DFT results

According to r2SCAN + SOC, Ba<sub>5</sub>P<sub>2</sub>OS in Cmc2<sub>1</sub> has a r2SCAN gap with the coupling of 0.88 eV.
According to r2SCAN + SOC, RaBe<sub>2</sub>Si<sub>2</sub>O<sub>7</sub> in Pmn2<sub>1</sub> has a r2SCAN gap with the coupling of 6.28 eV.
At the r2SCAN + SOC level, KSc(SeO<sub>4</sub>)<sub>2</sub> in C2/m shows a r2SCAN gap with the coupling of 4.35 eV.
According to r2SCAN + SOC, C<sub>11</sub>H<sub>12</sub>ClNO<sub>4</sub> in P-1 has a r2SCAN gap with the coupling of 2.50 eV.
According to r2SCAN + SOC, RbBa<sub>2</sub>BiO<sub>5</sub> in Immm has a r2SCAN gap with the coupling of 2.00 eV.
At the r2SCAN + SOC level, Ca<sub>2</sub>HfS<sub>4</sub> in Pbam shows a r2SCAN gap with the coupling of 1.78 eV.
According to r2SCAN + SOC, C<sub>15</sub>H<sub>12</sub>BF<sub>4</sub>N<sub>3</sub>O in P-1 has a r2SCAN gap with the coupling of 2.07 eV.
At the r2SCAN + SOC level, K<sub>2</sub>CaMgBr<sub>6</sub> in P2<sub>1</sub>/c shows a r2SCAN gap with the coupling of 5.11 eV.